Calculated properties

PET-OMAD-S (machine-learned potential) run on MgSbSe2I [C2/m] finished: volume of the conventional unit cell (Z = 4) = 536.2 Å³